r2SCAN meta-GGA run on tetragonal ZnYCa (I4mm) finished: CIE 1976 lightness = 80, a* value = -5, b* value = 5, C*_ab = 7
r2SCAN+rVV10 run on monoclinic CmSeBr (P2_1/c) finished: size of the spin moment μ_S per curium atom with spin-orbit interaction included = 6.59 Bohr magnetons
HSE06 hybrid DFT run on orthorhombic InBiO3 (Pnma), Ge(Bi) center, 1 out of 8 finished: calculated max. energy gap near E_F = 1.966 eV, calculated gap between the highest occupied and lowest unoccupied levels = 1.966 eV, M_tot per cell = 1 Bohr magnetons, maximum spin magnetic moment on a single atom = 0.167 Bohr magnetons
r2SCAN meta-GGA run on Cd5S3SeTe (R3m), at 8 GPa finished: volume = 20 Å³ per atom
r2SCAN+rVV10 with HSE06 band edges run on BaAgP(11-20) on a lithium arsenide (10-10) substrate finished: VBM of the film relative to the substrate = 0.242 eV, CBM of the film relative to the substrate = -0.105 eV
r2SCAN shifted to the HSE06 gap run on hexagonal Ta3K3Si2O13 (P-62m) finished: ordinary index n_o at 589 nm (E ⊥ c) = 1.89, refractive index n in the crystallographic c direction at λ = 589 nm = 1.98
r2SCAN meta-GGA run on MgZn2-type Mg2Ba finished: formation energy = -0.1 eV/atom [measured: formation enthalpy -6.4 kJ/mol (Laves phase)]
r2SCAN meta-GGA run on orthorhombic AlV3B4 (Pmmm) finished: shear modulus μ = 191 GPa, Young's modulus = 451 GPa, Poisson's ratio ν = 0.18, mass density = 5.02 g/cm^3, K = 232 GPa, universal anisotropy factor A_U = 0.12
r2SCAN meta-GGA run on monoclinic BeP2 (P2_1/c) finished: m_e* at 5° from c = 0.25 m0, CB effective mass m_e* at 5° from the a* direction = 0.73 m0, electron effective mass along the b axis = 2.0 m0
an estimate of Ce³⁺'s light (r2SCAN+U ΔSCF and a learned potential's force constants, scaled to measurement) run on trigonal CaBaSiO4 (P3m1) (remark: in a strongly distorted host) finished: predicted energy of the 5d–4f luminescence of Ce³⁺ = 2.84 eV
HSE03 run on tetragonal Mo2V5 (I4/mmm), at 5 GPa finished: volume = 13 Å³ per atom
r2SCAN+rVV10 shifted to the HSE06 gap run on trigonal Al2TlLiBr8 (P-3) finished: direct absorption onset at α = 1 μm⁻¹ = 5.60 eV, calculated optical absorption onset relative to E_g = 0.08 eV, direct absorption onset at α = 10 μm⁻¹ = 5.65 eV, direct absorption coefficient at 589 nm = 0.00 per μm, ideal PCE at 0.5 μm absorber thickness (direct transitions only) = 0.0 %
PET-OMat-S (machine-learned potential) run on tetragonal NbZrGe2Sb2 (P4mm) finished: volume = 20 Å³ per atom
r2SCAN meta-GGA run on cubic VAlSr2O6 (Fm-3m) finished: wavenumber of the lowest-lying optical phonon at the Brillouin zone centre (negative if imaginary) = 131.0 cm^-1, average electronic part of the relative permittivity = 5.554, static refractive index n(0) averaged over directions = 2.357, extraordinary minus ordinary refractive index = 0.000
HSE06 hybrid DFT run on orthorhombic SnPaRbS4 (Imma) finished: calculated energy gap = 1.4 eV
r2SCAN+U run on PuV3O9 (C2/c) finished: mass density = 3.59 g/cm^3
r2SCAN meta-GGA run on orthorhombic CuK3H4 (Pmmn) finished: formation energy = -0.2 eV/atom
DFT (PBEsol) run on rhombohedral Zn4Cd2MgTe7 (R3m), Mg(i)× center, relative to the pure elements, supercell of 42 atoms finished: formation enthalpy = 1.0 eV
r2SCAN+rVV10 run on boron subarsenide (10-11) on a barium hydride chloride (001) substrate finished: separation work = 0.70 J/m^2, shortest nearest-neighbor distance across the interface = 1.90 angstrom, interface dipole = 1.60 eV
rMS-RPBEl run on orthorhombic AlPtLu (Pnma), (100) facet, thickness t = 10.0 Å (remark: doubtful: it includes the strain energy of another functional's geometry) finished: surface energy per unit area = 1.5 J/m^2
r2SCAN with HSE06 band edges run on aluminum nitride (10-10)–trivanadium silicide interface (remark: this method failed its lab check) finished: Schottky barrier height for electrons = 2.33 eV, Schottky barrier height for holes = 3.28 eV
r2SCAN+rVV10 run on amorphous B50H23N19Si8 at 1.718 g/cm³ (remark: a learned potential made the glass) finished: Young's modulus = 91.707 GPa, average number of nearest neighbors per atom = 4.288, mean bond distance = 1.723 angstrom, formation energy relative to the pure elements = -0.287 eV/atom, scalar pressure = -1.612 GPa
r2SCAN meta-GGA run on cubic TaMnBa2S6 (Fm-3m) finished: volume = 23 Å³ per atom
r2SCAN meta-GGA run on trigonal Mo2LuRbO8 (P-3m1) finished: formation energy = -2.6 eV/atom